Calculated properties

crystal	space group	theory	remark	result
tetragonal ScMnGe	P4/nmm	LDA	other calculations of this phase find no net moment	magnetic moment per formula unit 2.21 μB
monoclinic Al2Si2O7	C2/m	HSE06	-	total magnetic moment per formula unit 0.00 μB
orthorhombic FeCo3	Imma	r2SCAN	-	magnetic moment 8.6 μB per formula unit
monoclinic HfO2	P21/m	r2SCAN+U	-	total magnetization 0.00 μB per formula unit
hexagonal Ca2(O2)F2	P63/mmc	r2SCAN+rVV10	-	total magnetization 0.00 μB per formula unit
C2H5OCl	P21	r2SCAN+D4	-	total magnetization 0.00 μB per formula unit
HgCePd	P-62m	r2SCAN	doubtful; other calculations of this phase find no net moment	magnetic moment per formula unit 0.99 μB
magnetite (Fe3O4)	Fd-3m	BEEF-vdW	-	magnetic moment 4.00 μB/formula unit
monoclinic K2TeSe4	C2/m	r2SCAN+rVV10	-	magnetic moment per formula unit 0.00 μB
rhombohedral MoCo5Al2	R-3m	LDA	doubtful: the run may have ended in a false, metastable or unconverged electronic or spin state; another spin order may be lower	total magnetization 1.37 μB per formula unit
orthorhombic FeTa3N6	Pcca	r2SCAN	-	magnetic moment 0.00 μB per formula unit
cubic Cs2InAlF6	Fm-3m	r2SCAN+rVV10	-	total spin moment per formula unit 0.00 μB
cubic NiBeSi	F-43m	PBE	-	total spin moment per formula unit 0.00 μB
Ta3Ni2Ga	P2/m	r2SCAN	the magnetic order is undecided	net magnetic moment 0.20 μB/formula unit
hexagonal Fr2KSb	P63/mmc	r2SCAN+rVV10	-	magnetic moment per formula unit 0.00 μB
RbHoS2	R-3m	PBEsol	not the ground state	total spin moment 4.0 μB per formula unit
CdI2-type FeBr2	-	PW91	other calculations of this phase find no net moment	magnetic moment 4.00 μB per formula unit
hexagonal Ba4Al3Si5	P-6m2	r2SCAN	-	net magnetic moment 0.00 μB/formula unit
tetragonal spinel LiZnNbO4	P4322	r2SCANh	-	magnetic moment 0.00 μB per formula unit
tetragonal NiNb2O6	P42/mnm	TASK	other calculations of this phase find no net moment	total magnetic moment 2.00 μB per formula unit
Be3TaBO7	R3m	r2SCAN	-	net moment per formula unit 0.00 μB
monoclinic VCuI2F	C2/m	WC	-	total magnetic moment 0.00 μB/formula unit
D03 Fe3Ga	-	vdW-DF2	-	total magnetization 6.37 μB per formula unit
orthorhombic WSbAsSe2	Pca21	HSE06+D3	-	total magnetic moment per formula unit 0.00 μB
spinel MnV2O4	-	SCAN	the magnetic order is undecided	magnetic moment per formula unit 3.00 μB
orthorhombic Mg2Co3In	Cmmm	optB88-vdW	-	magnetic moment 0.00 μB per formula unit
infinite-layer SrFeO2	P4/mmm	HSE06	-	magnetic moment 0.00 μB per formula unit
cubic PtGaSi	F-43m	PBEsol	-	magnetic moment 0.00 μB/formula unit
trigonal Sc2PI2	P-3m1	LDA	-	net magnetic moment 0.00 μB per formula unit
hexagonal Mg2NiAl3	P63/mmc	PBEsol	-	total magnetic moment 0.00 μB/formula unit
triclinic YbVO3	P-1	r2SCAN+U	-	magnetic moment 1.0 μB/formula unit
AcOF	P4/nmm	HSE06	-	net magnetic moment 0.00 μB/formula unit